Calculated properties

r2SCAN meta-GGA predicts that Mg3P2 (trimagnesium diphosphide) (space group P4_2/nmc, no. 137) has a magnetic moment per formula unit of 0.00 μB.
r²SCAN+rVV10 gives HgIn2Se2S2 (space group F-43m, no. 216) a net moment per formula unit of 0.00 μB.
r2SCAN meta-GGA gives Gd2IrO6 (space group P2_12_12_1, no. 19) a total spin moment of 0.00 μB per formula unit.
r²SCAN+U predicts that Y6GeV5O24 (space group P-1, no. 2) (remark: the magnetic order is undecided) has a net magnetic moment of 1.00 μB/formula unit.
DFT (PBEsol) gives IrCoNi2Al4 (space group Amm2, no. 38) a net magnetic moment of 0.35 μB per formula unit.
HSE06 hybrid DFT gives LaCo2NiCu2 (space group Cccm, no. 66) (remark: another spin order may be lower) a magnetic moment of 3.77 μB/formula unit.
r2SCAN meta-GGA gives BaAg2Si2 (space group I4/mmm, no. 139) a magnetic moment of 0.00 μB per formula unit.
r²SCAN+U+rVV10 gives CuCdVO4 (space group Cmcm, no. 63) a magnetic moment of 0.00 μB per formula unit.
r2SCAN meta-GGA predicts that HfTiAl (space group P-3m1, no. 164) has a net magnetic moment of 0.79 μB/formula unit.
HSE03 gives LaBiTiAlO6 (space group R3, no. 146) (remark: another spin order may be lower) a total spin moment of 1.0 μB/formula unit.
DFT (PBE) gives MnCuBe4 (space group F-43m, no. 216) a magnetic moment per formula unit of 0.00 μB.
DFT (PBE) predicts that Rh3Ga (space group Pmmn, no. 59) has a magnetic moment per formula unit of 0.00 μB.
r2SCAN meta-GGA predicts that CaLuAlO4 (space group C2/m) has a magnetic moment per formula unit of 0.00 μB.
PBE+D3 gives spinel ZnCr2S4 (space group Fd-3m) (remark: D3 may have made this false; in its own antiferromagnetic order) a net moment of 0.00 μB per formula unit.
WC predicts that ZrFeNi4 (space group F-43m, no. 216) has a total magnetic moment of 3.72 μB/formula unit.
DFT (PBEsol) predicts that NbFe6Ge6 (space group P6/mmm) (remark: other calculations of this phase find no net moment) has a net moment of 7.95 μB/formula unit.